Compound; Space group; Method; Result
antiperovskite Y3InC; -; r2SCAN meta-GGA; "cell volume 119.0 Å³; number of formula units Z 1"
Cd2I3Cl; R-3m; PET-OMAD-S+D3(BJ) (machine-learned potential); conventional cell volume (hexagonal axes, 36 atoms) 1105 Å³
BaCu4Si2; I4/mcm; r2SCAN meta-GGA; cell volume (28 atoms) 452.5 Å³
Ga3Al5P7As; R3m; r2SCAN meta-GGA; unit cell volume (hexagonal axes, 48 atoms) 993.0 Å³
In2S (indium(I) sulfide); P21/m; PET-MAD-S 1.6 (machine-learned potential); "unit cell volume 148.8 Å³; number of atoms in the cell 6"
HoTi3Sn; I4/mmm; r2SCAN meta-GGA; "volume of the unit cell 481.8 Å³; number of formula units Z 4"
W6HgSiSe6; P-6; PET-OMAD-S (machine-learned potential); "unit cell volume 269.5 Å³; number of atoms in the cell 14"
WAlSe4; C2/m; GGA-PBEsol; "volume of the unit cell 497.4 Å³; number of atoms in the cell 24"
Na2YCuI5Br; P1; r2SCAN+D3(BJ)-ATM; "unit cell volume (Z = 1) 356.2 Å³; volume per atom 35.62 Å³"
AgInS2; Pna21; r2SCAN+rVV10; unit cell volume (16 atoms) 388.3 Å³
PuZn2; P6/mmm; HSE06 hybrid DFT; "unit cell volume 58.73 Å³; number of formula units Z 1"
Ag2GeS3; Cc; r2SCAN meta-GGA; conventional cell volume (Z = 4) 533.5 Å³